Simulation summary

lanthanum indium nitride La2InN3 [C2/c] by r²SCANh => cell volume (48 atoms) 831.4 Å³
beta-gallium oxide by PBEsol => volume of the unit cell 211.2 Å³, number of atoms in the cell 20
intermetallic TiRh2Cu [P4/mmm] by r2SCAN => unit cell volume (4 atoms) 53.72 Å³, volume per atom 13.43 Å³
calcium platinum gallium antimonide Ca2Pt4Ga3Sb [P-4m2] by r2SCAN => unit-cell volume 196.7 Å³, number of formula units Z 1, volume per atom 19.67 Å³
perovskite strontium ferrate(IV) by r²SCAN+U => unit-cell volume 57.05 Å³, number of formula units Z 1, volume per atom 11.41 Å³
brownmillerite-type dicalcium aluminate by rigid-ion Morse (force field) => unit-cell volume 404.0 Å³, number of atoms in the cell 36, volume per atom 11.22 Å³
YB [R-3m] by HSE06 => cell volume V (hexagonal axes, 12 atoms) 205.7 Å³, volume per atom 17.14 Å³
MgSb2O6 [P42/mnm] by r2SCAN => conventional cell volume (Z = 2) 201.8 Å³
Sm4O4Se3 [Amm2] by r²SCAN+rVV10 => volume of the unit cell (Z = 2) 419.3 Å³
VCrB7C [Pm] by PBEsol => unit cell volume 72.64 Å³, number of atoms in the cell 10, volume per atom 7.264 Å³
CuMg8Zn6AlSe16 [I-42m] by r2SCAN => conventional cell volume 1561 Å³, number of formula units Z 2
Nb2Ir3Pt3 [Fmmm] by HSE06 => cell volume V 480.4 Å³, number of atoms in the cell 32, volume per atom 15.01 Å³
calcium silver boride CaAg3B [P-6m2] by r²SCAN+SOC => conventional cell volume 92.24 Å³, number of formula units Z 1
magnesium gold antimonide MgAu8Sb [P4/m] by r²SCAN+rVV10 => unit cell volume 178.5 Å³, number of formula units Z 1, volume per atom 17.85 Å³
AgVO3 [R3c] by r²SCAN+rVV10 => volume of the unit cell (hexagonal axes, 30 atoms) 329.7 Å³
Ga2Si2O7 [P2_1/c] by r²SCAN0 => unit cell volume (22 atoms) 236.7 Å³